Calculated properties

GGA-PBEsol predicts that PbMg2ZnTe4 (space group Pmm2, #25) has a unit cell volume (8 atoms) of 275.1 Å³ and a volume per atom of 34.39 Å³. SevenNet-l3i5 (machine-learned potential) predicts that ZrMnNi2 (space group Pmmm, #47) (remark: not the ground state) has a unit cell volume of 55.06 Å³, a number of formula units Z of 1 and a volume per atom of 13.76 Å³.